{"compound": "AuCu3-type MgPd₃", "method": "CHGNet 0.3.0 (machine-learned potential)", "volume of the conventional unit cell (Z = 1) [Å³]": 62.78, "volume per atom [Å³]": 15.69}
{"compound": "FePt5", "space_group": "P4/mmm", "method": "PET-OMat-S (machine-learned potential)", "unit cell volume (Z = 1) [Å³]": 90.46}
{"compound": "B4 Cr1", "space_group": "Immm, no. 71", "method": "DFT (LDA)", "cell volume V [Å³]": 71.17, "number of formula units Z": 2}
{"compound": "Ga5 In1 Sn4", "space_group": "P4/mmm, no. 123", "method": "DFT-r2SCAN", "volume of the unit cell [Å³]": 227.0, "number of formula units Z": 1}
{"compound": "Ag5 Rh1", "space_group": "P4/mmm, no. 123", "method": "HSEsol", "cell volume (6 atoms) [Å³]": 97.68}
{"compound": "thortveitite-type Sc₂Si₂O₇", "method": "DFT-r2SCAN", "volume of the conventional unit cell (22 atoms) [Å³]": 253.0}
{"compound": "F7 Ir1 Te1", "space_group": "P2₁, no. 4", "method": "r²SCAN+rVV10", "volume of the conventional unit cell [Å³]": 497.2, "number of atoms in the cell": 36}
{"compound": "C2 Hf1 Zr1", "space_group": "P4/mmm, no. 123", "method": "DFT-PBEsol", "cell volume V [Å³]": 49.93, "number of formula units Z": 1}
{"compound": "TiRhZnAl", "space_group": "F-43m", "method": "DFT-r2SCAN", "unit cell volume [Å³]": 228.0, "number of formula units Z": 4}
{"compound": "I7 Mn3 Se1", "space_group": "P3m1, no. 156", "method": "r²SCAN+U+rVV10", "cell volume [Å³]": 352.8, "number of formula units Z": 1}
{"compound": "Zr2CN", "space_group": "P-3m1", "method": "PET-MAD-S 1.6 (machine-learned potential)", "volume of the conventional unit cell (Z = 1) [Å³]": 50.15}
{"compound": "Hf1 Nb2 O7", "space_group": "Pa-3, no. 205", "method": "PET-OMAD-S+D3(BJ) (machine-learned potential)", "unit-cell volume [Å³]": 758.5, "number of atoms in the cell": 40}